NaTi2S4 in P2/m by r2SCAN+rVV10 => volume of the conventional unit cell 138.7 Å³, number of atoms in the cell 7
BaCu2SiSe2Te2 in C2 by HSE12s => unit cell volume 447.0 Å³, number of formula units Z 2